DFT results

formula	symmetry	case	functional	remark	result
alpha-NiMoO4	C2/m	-	r2SCAN+U	-	elastic constant (C11) 200 GPa; elastic constant (C12) 104 GPa; elastic constant (C13) 108 GPa; elastic constant (C22) 186 GPa; elastic constant (C23) 102 GPa; elastic constant (C33) 247 GPa
InHfTaO6	P-31c, no. 163	-	r2SCAN meta-GGA	-	mean phonon frequency (In) 158 cm-1; mean phonon frequency (Hf) 157 cm-1; mean phonon frequency (Ta) 178 cm-1; mean phonon frequency (O) 456 cm-1
RhZn13	C2/m, no. 12	-	r2SCAN meta-GGA	-	nearest neighbours (Zn–Zn) 2.49 Å; nearest neighbours (Rh–Zn) 2.54 Å
Mg2AlBiO6	R3, no. 146	-0.8% equibiaxial strain in (0001)	r2SCAN meta-GGA	-	calculated smallest direct gap 2.182 eV
Zr2Ru6B	Fm-3m, no. 225	-	r2SCAN meta-GGA	-	energy of formation -0.39 eV/atom
Ho2RhIn8	P4/mmm, no. 123	-	r2SCAN meta-GGA	-	interband ε2 (3 eV) 12; interband ε2 (5 eV) 6.8
C24H40N2O4	P-1, no. 2	-	r2SCAN+rVV10	-	volume 7.9 Å³/atom
RuCo2Ag	P3m1, no. 156	-	r2SCAN meta-GGA	-	energy of formation 0.32 eV/atom
CaLaAuSi3	Fmmm	-	r2SCAN meta-GGA	-	calculated band gap 0.00 eV
α-quartz GeO2	-	P replacing Ge complexed with an O vacancy (P_Ge–V_O)	HSE06 hybrid DFT	P_Ge–v_O(+3) has rearranged away from the named sites; P_Ge–v_O(+3) may not be converged	metastable transition level above valence band (+3/+2) 3.39 eV; metastable transition level below conduction band (+3/+2) 2.08 eV
Nb4Fe2N	Fd-3m, no. 227	-	r2SCAN meta-GGA	-	log moment slope with log volume 1.29; hydrostatic bulk modulus 209 GPa
PtSSe/WSeS vdW heterojunction	-	-	r2SCAN+rVV10	-	binding energy 16.05 meV/Å²; spacing 3.445 Å; interface dipole -0.016 eV
EuCuTeF	P4/nmm, no. 129	-	r2SCAN meta-GGA	-	volume 20.2 Å³/atom
Co2Pt3	P-3m1, no. 164	double counting: fixed, bands: r2scan, kelvin: 600	r2SCAN+DMFT at 600 K with a fixed double counting, paramagnetic	-	paramagnet's gap by DMFT 0.0 eV; paramagnet's largest lasting local moment along one axis by DMFT 1.33 μB; largest instantaneous local moment along one axis by DMFT 1.76 μB
cubic SrHg (111) contact to orthorhombic AlInN2 (010) [wurtzite (10-10)]	-	-	r2SCAN+rVV10 with HSE06 band edges	this method failed a lab check: a barrier's change between two metals on one substrate	electron barrier 0.86 eV; hole barrier 1.65 eV
TlAuSe	Imma, no. 74	-	r2SCAN+rVV10	-	mean Bader basin volume (Tl) 28.2 Å³; mean Bader basin volume (Au) 24.0 Å³; mean Bader basin volume (Se) 29.7 Å³